With r²SCAN, we obtain for Fe₅CoPd₃Pt (Pmm2, orthorhombic) a volume of 13.4 Å³/atom.
With r²SCAN, we obtain for Sc₂Ni₂Zn₃ (C2/m, monoclinic) a mean Bader basin volume (Sc) of 11.4 Å³, a mean Bader basin volume (Ni) of 16.2 Å³ and a mean Bader basin volume (Zn) of 17.2 Å³.
With GGA-PBEsol, we obtain for Au₄Sn₃ (I4/mmm, tetragonal) a lowest optical phonon at the zone centre (negative if imaginary) of 22.33 cm⁻¹.
Calculations on Mg₂HgSe₃ (Cc, monoclinic) with r²SCAN yield a volume of 27.2 Å³/atom.
Calculations on the (100) surface of Sr2GeS4 (Ama2) with r²SCAN yield a surface energy of 0.50 J/m2.
Calculations on ZrAgPdAl (F-43m, cubic) with GGA-PBEsol (remark: without LO-TO splitting) yield a highest zone-center phonon of 229 cm-1.
With r²SCAN, we obtain for TiPd₄Au (Cmme, orthorhombic) a volume of 15.3 Å³/atom.
With r2SCAN+rVV10 with HSE06 band edges, we obtain for a Bi-on-Ba antisite (Bi_Ba) in Ba₂BiInSe₅ (Cmc2₁, orthorhombic) (Wyckoff position 4a at (0, 0.11, 0), chemical potentials most favourable to the defect) (remark: further charges may be stable) a formation energy with Fermi level in mid gap of 0.17 eV.
Calculations on CoIr (R-3m) with r²SCAN yield a formation energy of 0.05 eV/atom.
Calculations on indium orthophosphate (InPO₄) (I-4, tetragonal) (in the GaPO₄ lattice) with GGA-PBEsol yield a calculated smallest direct gap of 4.027 eV.
With r2SCAN+U, we obtain for BiNi₂FeO₆ (R3, rhombohedral) (T = 300 K) a cubic forces at classical thermal displacements percent of harmonic of 16, a four phonon percent of heat carrying phonons scattering of 3 and a tunnelling percent of conductivity of 2.
Calculations on Sr₂SnVO₆ (P2₁/c, monoclinic) with r2SCAN+U and HSE06 yield a static dielectric constant of 27.4.